Computed values

r2SCAN+rVV10 run on CsVS3 (#2) finished: unit cell volume = 269.1 Å³, number of atoms in the cell = 10, volume per atom = 26.91 Å³
EAM (force field) run on TaMo (P4/nmm) finished: unit cell volume (4 atoms) = 66.61 Å³, volume per atom = 16.65 Å³
r2SCANh run on Pb15PtZr4Ti12O48 (#8) finished: unit cell volume (160 atoms) = 2142 Å³
r2SCAN+D4 run on CuHgAlCl6 (#5) finished: unit cell volume = 462.1 Å³, number of atoms in the cell = 18
r2SCAN+SOC run on Ga (Cmcm) finished: unit cell volume = 72.68 Å³, number of atoms in the cell = 4, volume per atom = 18.17 Å³
r²SCAN run on TaRh2Zn (#225) finished: unit cell volume (Z = 4) = 233.3 Å³, volume per atom = 14.58 Å³
GGA-PBEsol run on Ag2SiS3 (#14) finished: unit cell volume (Z = 4) = 492.0 Å³
r²SCAN run on Na6Mo10O33 (#2) finished: unit cell volume (Z = 1) = 675.2 Å³
GGA-PBEsol run on W4Ta3Mo (#6) finished: unit cell volume (8 atoms) = 133.1 Å³
r2SCAN+U run on CrOsO4 (#30) finished: unit cell volume = 123.1 Å³, number of atoms in the cell = 12
r²SCAN run on CsRbLiI3 (#63) finished: unit cell volume (24 atoms) = 1042 Å³
PET-MAD-S 1.6 (machine-learned potential) run on Ag8SbAsP (#5) finished: unit cell volume (22 atoms) = 429.3 Å³
PET-OMat-S (machine-learned potential) run on La6SbBi5 (#12) finished: unit cell volume = 879.7 Å³, number of atoms in the cell = 24
GGA-PBEsol run on CaLaMn4As4 (#123) finished: unit cell volume = 172.6 Å³, number of atoms in the cell = 10
HSE run on CsAlBiH (#156) finished: unit cell volume = 121.5 Å³, number of formula units Z = 1
r²SCAN run on Cu2Si (#65) finished: unit cell volume = 142.9 Å³, number of atoms in the cell = 12, volume per atom = 11.91 Å³
GGA-PBE run on SmMnCo3B (P6/mmm) finished: unit cell volume (Z = 2) = 154.0 Å³, volume per atom = 12.83 Å³
r2SCAN+U run on BaLa2Cr2TiO9 (P-3m1) finished: unit cell volume (15 atoms) = 180.3 Å³, volume per atom = 12.02 Å³
r²SCAN run on MgTlCl3 (Pm-3m) finished: unit cell volume (Z = 1) = 122.3 Å³
r²SCAN run on copper aluminium ditelluride (#26) finished: unit cell volume (8 atoms) = 219.1 Å³
GGA-PBEsol run on YSi2TaO8 (I-4m2) finished: unit cell volume = 263.6 Å³, number of formula units Z = 2
GGA-PBEsol run on YHf2N3 (#139) finished: unit cell volume (12 atoms) = 145.8 Å³
HSE run on Sn5SiC6 (#8) finished: unit cell volume = 362.8 Å³, number of atoms in the cell = 24, volume per atom = 15.12 Å³
r²SCAN run on Be2Si2P3Bi (#5) finished: unit cell volume (Z = 2) = 301.6 Å³, volume per atom = 18.85 Å³
r2SCAN+rVV10 run on SrMg2Bi2 (#164) finished: unit cell volume = 158.2 Å³, number of atoms in the cell = 5
r2SCAN+D3(BJ) run on C4H5NO4S (#2) finished: unit cell volume = 295.0 Å³, number of atoms in the cell = 30
r²SCAN run on NiAl2 (#164) finished: unit cell volume (Z = 1) = 40.27 Å³, volume per atom = 13.42 Å³
PET-MAD-S 1.6 (machine-learned potential) run on In3TlAl2Sb6 (#25) finished: unit cell volume = 400.9 Å³, number of formula units Z = 1
r²SCAN run on TiNb4Ge3 (#140) finished: unit cell volume = 524.8 Å³, number of atoms in the cell = 32
HSE run on ScKSnS4 (#74) finished: unit cell volume (Z = 4) = 722.8 Å³, volume per atom = 25.81 Å³
GGA-PBE run on GeSiO4 (#82) finished: unit cell volume (12 atoms) = 191.2 Å³, volume per atom = 15.94 Å³
HSE run on Cs3NaMoWO8 (#156) finished: unit cell volume = 296.4 Å³, number of atoms in the cell = 14, volume per atom = 21.17 Å³